Within r²SCAN, cubic Ca₃Cu₆Si₂ (calcium copper silicide) in #229 is found to have a bulk modulus −V(∂P/∂V) of 80.8 GPa. orthorhombic strontium zirconium selenide in #62 was studied in r²SCAN+rVV10, where its bulk modulus −V(∂P/∂V) equals 51.8 GPa. orthorhombic zinc metasilicate in #72 was studied in r²SCAN, where its bulk modulus −V(∂P/∂V) equals 32.1 GPa. Experimentally, ZnSiO3 (ilmenite) has a bulk modulus of 216 GPa (K' assumed 4, static compression XRD). Within r²SCAN+rVV10, Ag2HgSnTe2S2 in C2 is found to have a bulk modulus −V(∂P/∂V) of 42.9 GPa. Within r²SCAN+rVV10, monoclinic KInS₂ (potassium indium sulfide) in #15 is found to have a bulk modulus −V(∂P/∂V) of 28.2 GPa. Within r²SCAN, rhombohedral Sr₆YSc(BO₃)₆ in #148 is found to have a bulk modulus −V(∂P/∂V) of 77.3 GPa. orthorhombic La₂RhPtSi₄ (lanthanum rhodium platinum silicide) in #38 was studied in r²SCAN, where its bulk modulus −V(∂P/∂V) equals 115 GPa. tetragonal MgZnSi₂As₄ in #82 was studied in r²SCAN, where its bulk modulus −V(∂P/∂V) equals 70.9 GPa. tetragonal La₈Bi₅Te (lanthanum bismuth telluride) in #82 was studied in r²SCAN+rVV10, where its bulk modulus −V(∂P/∂V) equals 49.0 GPa. monoclinic InAlF₆ (indium aluminum fluoride) in #12 was studied in r²SCAN+rVV10, where its bulk modulus −V(∂P/∂V) equals 39.9 GPa. orthorhombic Y₃VB₇ (yttrium vanadium boride) in #63 was studied in r²SCAN, where its bulk modulus −V(∂P/∂V) equals 166 GPa. thiospinel NiRh₂S₄ was studied in r²SCAN, where its bulk modulus −V(∂P/∂V) equals 98.9 GPa. Within r²SCAN, monoclinic Ag₂HgGeSeS₃ in #8 is found to have a bulk modulus −V(∂P/∂V) of 51.7 GPa. cubic CaYNi₄ intermetallic in #216 was studied in r²SCAN, where its bulk modulus −V(∂P/∂V) equals 114 GPa. Within r²SCAN+rVV10, monoclinic Ag₂CdSiTe₃Se in #8 is found to have a bulk modulus −V(∂P/∂V) of 46.1 GPa. Within r²SCAN+rVV10, orthorhombic K₂NaInSb₂ (potassium sodium indium antimonide) in #64 is found to have a bulk modulus −V(∂P/∂V) of 22.8 GPa.